DFT results

[DFT (PBE)] hexagonal W2MoN3 (space group P-6m2): E_f = -0.37 eV/atom
[r2SCAN meta-GGA] tetragonal Na3LiPd2Hg2 (space group I-42d): E_f = -0.24 eV/atom
[r²SCAN+rVV10] trigonal TlGeSbTe3 (space group P3m1) (remark: without LO-TO splitting): highest phonon wavenumber at q = 0 (without LO–TO splitting) = 166 cm^-1
[DFT (PBE)] cubic CoAlF6 (space group Fm-3m): E_f = -2.59 eV/atom